{"formula": "orthorhombic Cu2GeSe3", "xc": "PET-MAD-S 1.6 (machine-learned potential)", "volume of the unit cell [Å³]": 259.4, "number of formula units Z": 2, "volume per atom [Å³]": 21.62}